crystal	space group	system	theory	remark	γ_surf [J m-2]
monoclinic P₄O₃S₆(111̄)	P2₁/m	-	r2SCAN+rVV10	-	0.14
tetragonal CuHfGe₂(102)	P4/nmm	-	r2SCAN	-	1.50
CsGe7P15	R3m	(10-10) surface	r2SCAN+rVV10	may be polar	0.82
tetragonal NiDySb₂(101)	P4/nmm	non-spin-polarized	r2SCAN	-	0.81
tetragonal Pd₂Nb(110)	I4/mmm	thickness t = 11.8 Å	HSE06	doubtful: it includes the strain energy of another functional's geometry	1.91
monoclinic Bi₂Pd₃Sr(100)	C2/m	-	r2SCAN+rVV10	-	0.80
hexagonal Pb₃Zr₅Se(101̄0)	P6₃/mcm	terminated by Pb over Zr	r2SCAN	-	1.45
cubic SnAuTi₆(321)	Pm3̄	-	r2SCAN	-	1.98
rhombohedral Ga₂V₅C₃(0001)	R3̄m	-	r2SCAN	-	2.40
Hf2InN	P63/mmc	(10-10) surface, ending in In (out of Hf2In) over 2 Hf (out of Hf2In) and 2 N	r2SCAN	-	1.52
trigonal Al₂SrSi₂(011̄2)	P3̄m1	-	r2SCAN	-	0.84
triclinic OsNi₃As₄Se₄(010)	P1	non-spin-polarized	r2SCAN	-	0.71
trigonal Pb₃Se₂Te(101̄0)	P3̄m1	thickness t = 11.4 Å	PET-OMat-S (machine-learned potential)	-	0.33
hexagonal GaMn₃(0001)	-	-	r2SCAN	-	1.39
GaGe14Bi	F-43m	(111) surface	r2SCAN	-	0.96
L21 Zn₂AuCu(111)	-	terminated by a half-occupied layer of Cu over Zn	r2SCAN	-	1.18
Sc2MgGe2	P4/mbm	(211) surface	r2SCAN	-	1.28
Ca2NBr	R-3m	(0001) surface	r2SCAN	-	0.54
hexagonal Co₃W(213̄0)	P6̄m2	-	r2SCAN	-	2.22
triclinic Mo₄Cu₂O₁₃(010)	P1̄	-	r2SCAN	-	0.21
Ba(BF4)3	P63/m	(10-10) surface, ending in half a plane of F over half a plane of F and B	r2SCAN	The work function lies outside the usual range, so it may be wrong	0.07
orthorhombic GaZr₃C(011)	Cmcm	terminated by Zr over Zr and Zr	r2SCAN	-	1.85
Magnéli phase V₅O₉(001)	-	terminated by O over V₂O and O	r2SCAN	-	1.32
Mn2GeO4	Pbam	(111) surface, ending in 2 O over MnO	r2SCAN+U	-	1.00
tetragonal Pt₈Co(100)	I4/mmm	thickness t = 8.2 Å	PBEsol	-	2.43
NiAgCu2	R3m	(11-20) surface, 5.2 Å film	r2SCAN	doubtful: it includes the strain energy of another functional's geometry	1.47
triclinic Cr₈O₂₁(001)	P1̄	-	r2SCAN+U	-	0.35
rhombohedral Zr₃Ca₂O₈(0001)	R3̄m	-	r2SCAN	-	0.78
monoclinic IrSbP(100)	P2₁/c	terminated by Sb over Ir	r2SCAN	-	1.25
hexagonal AlScCO(101̄0)	P6₃mc	-	r2SCAN	may be polar	2.95
dolomite-type CaSnB₂O₆(101̄4)	-	-	r2SCAN	-	0.94
antiperovskite PbSr₃N(100)	-	-	r2SCAN	-	0.61